| Compound | Symmetry | Case | Method | Remark | Result |
|---|---|---|---|---|---|
| CaMgPH | R-3m | (11-20) in-plane biaxial strain of -1% | r²SCAN | - | ΔE vs. the undeformed cell 1.306 meV atom⁻¹; direction-averaged in-plane stress σip (positive for tension) -1.147 GPa |
| Hf3Zr3GeSi2 | P-62m | (11-20) in-plane biaxial strain of +0.5% | HSE | - | ΔE vs. the undeformed cell 0.834 meV atom⁻¹; direction-averaged in-plane stress σip (positive for tension) 1.276 GPa |
| tetragonal Pt2Si | - | +3.6% equibiaxial strain in (100), other strain components zero | PET-OMat-S (machine-learned potential) | - | ΔE vs. the undeformed cell 48.12 meV atom⁻¹; direction-averaged in-plane stress σip (positive for tension) 12.32 GPa |
| Cd4Hg2STe5 | P3m1 | (0001) in-plane biaxial strain of +2% | TM | - | ΔE vs. the undeformed cell 4.648 meV atom⁻¹; direction-averaged in-plane stress σip (positive for tension) 1.212 GPa |
| 15R-SiC | - | [11-20] axis strained uniaxially by -0.8% | GGA-PBEsol | - | ΔE vs. the undeformed cell 0.974 meV atom⁻¹; uniaxial tensile stress (negative in compression) -3.795 GPa |
| Sb4Se3 | R-3m | [1-100] axis strained uniaxially by +1% | HSE06+D3(BJ) | - | ΔE vs. the undeformed cell 0.553 meV atom⁻¹; uniaxial tensile stress (negative in compression) 0.676 GPa |
| ilmenite-type ZnTiO3 | R-3 | [0001] axis strained uniaxially by +2.25% | r²SCAN | - | ΔE vs. the undeformed cell 3.547 meV atom⁻¹; uniaxial tensile stress (negative in compression) 4.925 GPa |
| δ-AuSn | - | [11-20] axis strained uniaxially by +1% | HSE12s | doubtful: differences from other cells or methods may come from unequal k-meshes, smearings or other settings | ΔE vs. the undeformed cell 0.552 meV atom⁻¹; uniaxial tensile stress (negative in compression) 0.796 GPa |
| Hg3Zn3SSe5 | P3m1 | (0001) in-plane biaxial strain of +3.6% | r²SCAN | - | ΔE vs. the undeformed cell 18.48 meV atom⁻¹; direction-averaged in-plane stress σip (positive for tension) 3.137 GPa |
| SrSb2SnO6 | R3 | [0001] axis strained uniaxially by +4.5% | r²SCAN | doubtful | ΔE vs. the undeformed cell 6.417 meV atom⁻¹; uniaxial tensile stress (negative in compression) 2.539 GPa |
| YScO4 | Cm | (001) in-plane biaxial strain of -1% | GGA-PBEsol | - | ΔE vs. the undeformed cell 2.116 meV atom⁻¹; direction-averaged in-plane stress σip (positive for tension) -2.736 GPa |
| Mn3Zn11 | Immm | (001) in-plane biaxial strain of -3% | r²SCAN | doubtful | ΔE vs. the undeformed cell 17.38 meV atom⁻¹; direction-averaged in-plane stress σip (positive for tension) -6.632 GPa |